## BaCu2Sb4 (barium copper antimonide) (Fddd, no. 70)
r2SCAN+rVV10 results
mean ε2 over 800–2500 nm (interband only, no Drude term): 15

## LaRhTe (P3m1)
DFT (r2SCAN) results
mean ε2 over 800–2500 nm (interband only, no Drude term): 11

## hafnium tin carbide (R-3m, no. 166)
DFT (r2SCAN) results
mean ε2 over 800–2500 nm (interband only, no Drude term): 25

## Tb3WB7 (terbium tungsten boride) (Cmcm, no. 63)
DFT (r2SCAN) results
mean ε2 over 800–2500 nm (interband only, no Drude term): 25

## ordered CuSe1.5S0.5 (Pm, no. 6)
DFT (r2SCAN) results
mean ε2 over 800–2500 nm (interband only, no Drude term): 11

## Nb6Si5 (niobium silicide) (Ibam, no. 72)
DFT (r2SCAN) results
mean ε2 over 800–2500 nm (interband only, no Drude term): 43

## CaNi2Sb (calcium nickel antimonide) (R-3m, no. 166)
DFT (r2SCAN) results
mean ε2 over 800–2500 nm (interband only, no Drude term): 16

## Sc-Ru-Rh compound Sc4RuRh3 (I4/mmm, no. 139)
DFT (r2SCAN) results
mean ε2 over 800–2500 nm (interband only, no Drude term): 44

## Pd-Ga compound Pd2Ga3 (P-3m1, no. 164)
DFT (r2SCAN) results
mean ε2 over 800–2500 nm (interband only, no Drude term): 20

## Mg-Ag-Al compound MgAg8Al2 (C2/m, no. 12)
DFT (r2SCAN) results
mean ε2 over 800–2500 nm (interband only, no Drude term): 34

## NiZr2N2 (nickel zirconium nitride) (I4/mmm, no. 139)
DFT (r2SCAN) results
mean ε2 over 800–2500 nm (interband only, no Drude term): 11

## Y4Rh5In (P4/mmm)
DFT (r2SCAN) results
mean ε2 over 800–2500 nm (interband only, no Drude term): 33

## Ca-Au-Al compound CaAu9Al2 (I41/amd, no. 141)
DFT (r2SCAN) results
mean ε2 over 800–2500 nm (interband only, no Drude term): 58

## Zr4AlC2P (P-6m2)
DFT (r2SCAN) results
mean ε2 over 800–2500 nm (interband only, no Drude term): 17

## SrLa5P6 (strontium lanthanum phosphide) (C2/m, no. 12)
r2SCAN+rVV10 results
mean ε2 over 800–2500 nm (interband only, no Drude term): 6.7

## D023 InPd3
DFT (r2SCAN) results
mean ε2 over 800–2500 nm (interband only, no Drude term): 57